Computed values

1. LaPtAl2Si in I4mm: r²SCAN electric field gradient (EFG) Vzz at lanthanum nuclei 6.32 ×10²¹ V/m², asymmetry parameter of the electric field gradient at La 0.00, modulus of the lanthanum nuclear quadrupole coupling e²Qq/h 31.5 MHz, highest NQR transition frequency for La 6.74 MHz, electric field gradient (EFG) Vzz at aluminum nuclei 3.31 ×10²¹ V/m², asymmetry parameter of the electric field gradient at Al 0.36
2. Al6PdRhSr2 in R-3m: r²SCAN 11 component of the elastic stiffness tensor in Voigt notation 144 GPa, 12 component of the elastic stiffness tensor in Voigt notation 43.8 GPa, 13 component of the elastic stiffness tensor in Voigt notation 50.9 GPa, 33 component of the elastic stiffness tensor in Voigt notation 128 GPa, 44 component of the elastic stiffness tensor in Voigt notation 50.0 GPa, 14 component of the elastic stiffness tensor in Voigt notation -14.5 GPa
3. In5CrY in P4/mmm: r²SCAN electric field gradient (EFG) Vzz at yttrium nuclei -2.56 ×10²¹ V/m², asymmetry parameter of the electric field gradient at Y 0.00, electric field gradient (EFG) Vzz at chromium nuclei -0.63 ×10²¹ V/m², asymmetry parameter of the electric field gradient at Cr 0.00, modulus of the chromium nuclear quadrupole coupling e²Qq/h 2.27 MHz, highest NQR transition frequency for Cr 1.14 MHz
4. ZrBaO3 in R-3c, Al on the Zr site, Δμ at the growth limit of lowest defect ΔHf: r2SCAN with HSE06 band edges ΔEf(q = +3) with the Fermi energy at the VBM 1.11 eV, ΔEf(q = +1) with the Fermi energy at the VBM 0.97 eV, ΔEf(q = 0) with the Fermi energy at the VBM 1.77 eV, ΔEf(q = -1) with the Fermi energy at the VBM 2.70 eV
5. Li5Mn5O12 in C2/m: r2SCAN+U shortest Mn–O bond length 1.89 Å, shortest Li–O bond length 1.92 Å
6. ZrPdCoSi2 in F222, I-4m2 ordering: PBEsol atomic volume 14 A^3/atom
7. Pd2Ni2Ti2HfAs4 in Pm: r²SCAN modulus of rigidity 61.3 GPa, Young modulus 161 GPa, Poisson's coefficient ν 0.31, crystallographic density Dx 8.49 g/cm3, K 143 GPa, universal elastic anisotropy (AU) 0.16
8. film of Sn(110) [I41/amd] on ScSb(100) [Fm-3m]: r2SCAN+rVV10 work of separation 0.996 J/m2, shortest film–substrate distance 3.02 Å, contact potential difference 0.277 eV